DFT results

Calculations on MgIn2GeN4 (space group I-42m) with Boltzmann equation in r²SCAN+rVV10 yield a fraction of the phonon thermal conductivity carried by interband tunneling at 300 K (r2SCAN BTE) of 0.15 %, a r2SCAN Boltzmann-transport lattice thermal conductivity anisotropy (highest/lowest direction) at 300 K of 1.10, a lowest directional κ_L at 300 K (r2SCAN, phonon BTE) of 60.10 W m⁻¹ K⁻¹, an average relative linewidth ⟨Γ/ω⟩ at 300 K from the r2SCAN phonon Boltzmann equation of 0.37 % and a κ_l,avg (300 K, phonon BTE, r2SCAN) of 63.93 W m⁻¹ K⁻¹.

With Boltzmann equation in r²SCAN, we obtain for BaTeO4 (barium tellurate) (space group P21/c) a fraction of the phonon thermal conductivity carried by interband tunneling at 300 K (r2SCAN BTE) of 8.36 %, a r2SCAN Boltzmann-transport lattice thermal conductivity anisotropy (highest/lowest direction) at 300 K of 1.90, a smallest principal value of the lattice thermal conductivity tensor at 300 K calculated with the r²SCAN functional of 1.41 W m⁻¹ K⁻¹, an average relative linewidth ⟨Γ/ω⟩ at 300 K from the r2SCAN phonon Boltzmann equation of 1.78 % and a κ_l,avg (300 K, phonon BTE, r2SCAN) of 2.12 W m⁻¹ K⁻¹.

Calculations on K2ZnS2 (space group Ibam) with Boltzmann equation in r²SCAN yield a fraction of the phonon thermal conductivity carried by interband tunneling at 300 K (r2SCAN BTE) of 9.70 %, a r2SCAN Boltzmann-transport lattice thermal conductivity anisotropy (highest/lowest direction) at 300 K of 1.94, a smallest principal value of the lattice thermal conductivity tensor at 300 K calculated with the r²SCAN functional of 1.21 W m⁻¹ K⁻¹, an average relative linewidth ⟨Γ/ω⟩ at 300 K from the r2SCAN phonon Boltzmann equation of 3.28 % and a κ_l,avg (300 K, phonon BTE, r2SCAN) of 1.71 W m⁻¹ K⁻¹.

Calculations on BeZnSi2P4 (space group I-4) with Boltzmann equation in r²SCAN yield a fraction of the phonon thermal conductivity carried by interband tunneling at 300 K (r2SCAN BTE) of 0.17 %, a r2SCAN Boltzmann-transport lattice thermal conductivity anisotropy (highest/lowest direction) at 300 K of 1.08, a lowest directional κ_L at 300 K (r2SCAN, phonon BTE) of 37.61 W m⁻¹ K⁻¹, an average relative linewidth ⟨Γ/ω⟩ at 300 K from the r2SCAN phonon Boltzmann equation of 0.37 % and a directionally averaged lattice contribution to the thermal conductivity at 300 K (DFT, r2SCAN) of 39.6 W m⁻¹ K⁻¹.

Calculations on In5As3Se3 (space group Pmm2) with Boltzmann equation in r²SCAN+rVV10 yield a fraction of the phonon thermal conductivity carried by interband tunneling at 300 K (r2SCAN BTE) of 2.87 %, an average relative linewidth ⟨Γ/ω⟩ at 300 K from the r2SCAN phonon Boltzmann equation of 1.41 % and a κ_l,avg (300 K, phonon BTE, r2SCAN) of 3.25 W m⁻¹ K⁻¹.